First-principles data

- CrGe in P213, dilute Ta solute: DFT-r2SCAN (remark: it replaces Cr) heat of solution at saturation 0.25 eV, change of volume 4.6 Å³ per solute atom, solute moment 0.1 μB
- cubic TiAl3, dilute-limit Zn incorporation: DFT-r2SCAN (remark: it replaces Al) heat of solution at saturation 0.09 eV, change of volume -1.8 Å³ per solute atom
- beta-brass (CuZn) in Pm-3m, dilute Mn solute: DFT-r2SCAN (remark: it replaces Zn) heat of solution at saturation 0.23 eV, change of volume 1.8 Å³ per solute atom, solute moment 3.9 μB
- H-phase Ti2AlN, dilute F-on-N substitution: DFT-r2SCAN heat of solution at saturation 2.20 eV, change of volume 1.6 Å³ per solute atom
- ε-Fe2N in P-31m, No. 162, dilute-limit Al incorporation: DFT-r2SCAN (remark: it replaces Fe) heat of solution at saturation 2.35 eV, change of volume 2.4 Å³ per solute atom
- Pd7Se2 in P21/c, dilute Mn solute: DFT-r2SCAN (remark: it replaces Pd) heat of solution at saturation 0.80 eV, change of volume 1.6 Å³ per solute atom, solute moment 4.2 μB
- V3CP in Cmcm, No. 63, dilute-limit Sb incorporation: DFT-r2SCAN (remark: it replaces P) heat of solution at saturation 1.32 eV, change of volume 11.4 Å³ per solute atom
- HfMoN2 in Pnma, dilute Si solute: DFT-r2SCAN (remark: it replaces Mo) heat of solution at saturation 3.22 eV, change of volume 0.1 Å³ per solute atom